Li<sub>2</sub>CuBr<sub>4</sub> [C2/m, monoclinic] by r2SCAN shifted to the HSE06 gap → refractive index n (λ → ∞) 1.99, high-frequency dielectric constant 3.96, 589 nm refractive index 2.21, birefringence in the long-wavelength limit 0.267, birefringence Δn at 589 nm 0.476, photon energy at which the direct absorption coefficient reaches 1 μm⁻¹ 2.36 eV
La<sub>2</sub>Pt<sub>4</sub>Sn<sub>3</sub>As [P-4m2, tetragonal] by DFT (r2SCAN) → Fermi-level density of states g(E<sub>F</sub>) in the presence of SOC 0.60 per eV per atom